Within r²SCAN+U, K2MnV2O7 in P-421m, #113 is found to have a volume of the conventional unit cell (24 atoms) of 409.4 Å³.
Within GGA-PBEsol, Hg2Sn2SeTe3 in C2/m is found to have a volume of the conventional unit cell of 443.3 Å³ and a number of formula units Z of 2.
Within rigid-ion Morse (force field), MgCo3O4 in P3m1, #156 (remark: not the ground state) is found to have a volume of the conventional unit cell (8 atoms) of 96.00 Å³.
Within PBEsol+D3(BJ), fluorite-type AuAl2 is found to have a volume of the conventional unit cell (Z = 4) of 211.1 Å³.
Within r²SCAN, InAl3PAs3 in P3m1, #156 is found to have a volume of the conventional unit cell of 188.3 Å³ and a number of formula units Z of 1.
Within r²SCAN, CoNi4Ag3 in Cmmm, #65 is found to have a volume of the conventional unit cell (Z = 2) of 209.7 Å³.
CoSi2Al6 in P-62m, #189 was studied in GGA-PBEsol, where its volume of the conventional unit cell equals 135.9 Å³, its number of atoms in the cell equals 9 and its volume per atom equals 15.10 Å³.
NbW2 in P-3m1, #164 was studied in MACE-MPA-0 (machine-learned potential), where its volume of the conventional unit cell (6 atoms) equals 100.2 Å³.